[r2SCAN+D4] orthorhombic hydrogen chloride: net magnetization = 0.0 Bohr magnetons per atom
[HSE06] In2TeSe (P63mc): formation energy from the elements = -0.5 eV atom⁻¹
[r2SCAN0] cubic CsRb3Br4 (Pm-3m, #221) (remark: doubtful: it includes the strain energy of another functional's geometry): mixing enthalpy with respect to Fm-3m RbBr and Fm-3m CsBr = 10.72 meV/atom
[r2SCAN] Re3N (P-6m2): G-modulus = 221 GPa, elastic modulus = 564 GPa
[r2SCAN+rVV10] monoclinic PbCuI3 (C2/m, #12): D_calc = 5.92 g/cm3, energy relative to the most stable decomposition products = 50 meV/atom, cohesive energy per atom = 2.79 eV atom⁻¹
[PBE] trigonal V6CN2 (P312, #149): density of electronic states g(E) within roughly 0.2 eV on either side of the Fermi level = 0.508 states/eV per atom
[r2SCAN+rVV10] LiSrN (Pnma): net magnetization = 0.0 Bohr magnetons per atom
[r2SCAN] hexagonal HfOs3B4 (P63/m, #176): formation energy from the elements = -0.4 eV atom⁻¹